crystal; space group; system; theory; result
Mn2Co3Al; Cmmm; -; r²SCAN; "density of states N(E) averaged over approximately EF ± 0.2 eV 0.399 states/eV per atom; spin polarization ratio near the Fermi energy 69.10 %; maximum spin magnetic moment on a single atom 2.956 μ_B"
Ag2InGeS4; I-4, tetragonal; -; r²SCAN; "Ge quadrupolar coupling constant CQ (absolute value) 2.05 MHz; max. NQR freq. (Ge) 0.342 MHz; EFG Vzz (S) 8.75 ×10²¹ V/m²; S-site field-gradient asymmetry parameter 0.93; S quadrupolar coupling constant CQ (absolute value) 14.7 MHz; max. NQR freq. (S) 8.34 MHz"
La4BiTe7; P-4m2; -; r²SCAN+rVV10; "La 5d electron count per atom (filled states) 2.0; La 4f electron count per atom (filled states) 0.2; mean energy of the filled lanthanum 4f states measured from the Fermi level -1.94 eV; Bi 6s electron count per atom (filled states) 1.8; mean energy of the filled bismuth 6s states measured from the Fermi level -10.91 eV; Bi 6p electron count per atom (filled states) 3.2"
YNiIr; Imma; -; r²SCAN; volume per atom 16.4 Å3/atom
Ca3Ir4Ge4; I-43m, cubic; -; r²SCAN; density of states at the Fermi energy including spin-orbit interaction 0.58 per eV per atom
V0.5Cr0.5B2; P6/mmm, hexagonal; statistically disordered mixed crystal; r²SCAN; "average sphere-integrated spin moment magnitude per Cr atom 1.89 μ_B; average sphere-integrated spin moment magnitude per V atom 0.28 μ_B"
Rb2CdSnO4; I-4, tetragonal; -; HSE06; "calculated min. direct gap 3.17 eV; calculated band gap with SOC 3.17 eV; calculated lowest direct energy gap with spin–orbit effects 3.17 eV"
Y3ScO6; Cmc21, orthorhombic; substitutional nitrogen impurity at the oxygen site, Wyckoff position 4a (0, 0.48, 0.83); r²SCAN with HSE06 band edges; "E(3+/2+) - E_VBM 0.57 eV; E_CBM - E(3+/2+) 4.82 eV; E(2+/1+) - E_VBM 1.11 eV; E_CBM - E(2+/1+) 4.29 eV; E(1+/0) - E_VBM 1.35 eV; E_CBM - E(1+/0) 4.04 eV"